[r2SCAN+rVV10] CsWCl5 (space group C2/m): unit cell volume (Z = 2) = 382.6 Å³
[r2SCAN] ZrHfPd₂Si₄ (space group Pm) (remark: doubtful: it relaxed to a cell whose proportions differ from the given one's by over 8%): volume of the unit cell = 132.0 Å³, number of atoms in the cell = 8, volume per atom = 16.50 Å³
[PET-MAD-S 1.6+D3(BJ) (machine-learned potential)] KGaSTe (space group R3m): unit-cell volume (hexagonal axes) = 405.0 Å³, number of formula units Z = 3, volume per atom = 33.75 Å³
[MACE-MPA-0 (machine-learned potential)] TiTa₂C₃ (space group P3̄m1): cell volume = 64.93 Å³, number of formula units Z = 1
[HSE06+D3(BJ)] La4AsPBr4 (space group C2/m): unit-cell volume = 606.8 Å³, number of atoms in the cell = 20, volume per atom = 30.34 Å³
[r2SCAN] Pd₃Pt₃NiSn (space group Amm2): unit cell volume = 242.3 Å³, number of formula units Z = 2
[LDA] WCoCuAl (space group Pmm2): volume of the unit cell = 48.96 Å³, number of formula units Z = 1, volume per atom = 12.24 Å³
[rev-vdW-DF2] Ni₃Ga₂Se₂ (space group R3̄m): unit cell volume (hexagonal axes, Z = 3) = 322.2 Å³
[PET-OMat-S (machine-learned potential)] Hg₈S₄Te₃Se (space group P3m1): unit cell volume = 498.1 Å³, number of atoms in the cell = 16
[PET-OMat-S (machine-learned potential)] SnPb3S8 (space group R-3): volume of the conventional unit cell (hexagonal axes) = 1004 Å³, number of atoms in the cell = 36, volume per atom = 27.88 Å³
[r2SCAN+D3(BJ)] MoSeTe (space group P63mc): cell volume V = 136.5 Å³, number of formula units Z = 2
[HSE06] Nb2MoRu (space group Fm-3m): cell volume V (Z = 4) = 255.2 Å³
[r2SCAN] Zr3Co3Ga (space group Cmcm): volume of the unit cell (28 atoms) = 443.8 Å³
[PBEsol] RbLiCdTe2 (space group I-4m2): cell volume (Z = 2) = 312.6 Å³
[PBEsol] L12 Pt₃Ag: unit cell volume (4 atoms) = 61.04 Å³
[r2SCAN] Y6As5S (space group C2/m): unit cell volume = 578.7 Å³, number of atoms in the cell = 24
[PBE+D3] GaAlP₂ (space group P4̄m2): unit cell volume = 82.31 Å³, number of formula units Z = 1
[HSE06] Na₄Ni₂Si₁₉ (space group P4₂32): conventional cell volume (50 atoms) = 892.0 Å³, volume per atom = 17.84 Å³
[r2SCAN] TaIrSn (space group P42/mmc): volume of the unit cell = 714.6 Å³, number of formula units Z = 12, volume per atom = 19.85 Å³
[r2SCAN] Ce₂Rh₃Ga (space group R3̄m): cell volume (hexagonal axes, 18 atoms) = 324.9 Å³, volume per atom = 18.05 Å³
[PET-OMat-S (machine-learned potential)] CuS (space group P6₃mc): unit cell volume = 211.5 Å³, number of atoms in the cell = 12
[PET-OMat-S (machine-learned potential)] AlB2-type LuB₂ (space group P6/mmm): unit cell volume (3 atoms) = 33.82 Å³
[r2SCAN] Mg2Ag3Sn2 (space group Immm): cell volume V (14 atoms) = 297.5 Å³, volume per atom = 21.25 Å³
[PBEsol] MgB₂Se₄ (space group I4/m): conventional cell volume = 277.0 Å³, number of atoms in the cell = 14
[r2SCAN] Rh₄Ni₃PtGe₄ (space group P4̄3m): cell volume V (12 atoms) = 177.1 Å³
[r2SCAN] V5SiB2 (space group I4/mcm): volume of the conventional unit cell (32 atoms) = 354.2 Å³
[SevenNet-l3i5 (machine-learned potential)] WMo₄Ni (space group P1̄): unit cell volume (6 atoms) = 91.70 Å³
[PBEsol] Sn₅S₂SeTe₂ (space group R3̄m): unit cell volume (hexagonal axes) = 808.9 Å³, number of atoms in the cell = 30, volume per atom = 26.96 Å³
[r2SCAN] BaVO₃Cl (space group Pnma): cell volume V = 409.7 Å³, number of formula units Z = 4
[r2SCAN] DyBO₃ (space group P1̄): unit cell volume = 607.2 Å³, number of formula units Z = 12
[PBEsol] Pb₆Cd₄Se₄TeS₅ (space group Pm): unit-cell volume = 499.8 Å³, number of formula units Z = 1, volume per atom = 24.99 Å³
[r2SCAN] La₃HfSc₂Ga₆ (space group Cmmm): unit-cell volume = 534.5 Å³, number of formula units Z = 2